Simulation summary

We ran MACE-MPA-0 (machine-learned potential) on Pt4B in R-3m and found that its conventional cell volume (hexagonal axes, 30 atoms) is 431.4 Å³.
When V5Pt in Cmmm, No. 65 is calculated with HSE06, the conventional cell volume (12 atoms) is 159.0 Å³.
We ran PET-OMAD-S (machine-learned potential) on SrNbNO2 in Ima2, No. 46 and found that its conventional cell volume (Z = 4) is 264.0 Å³ and its volume per atom is 13.20 Å³.
We ran r2SCAN on TiPdNiGa in F-43m, No. 216 and found that its conventional cell volume is 220.5 Å³ and its number of atoms in the cell is 16.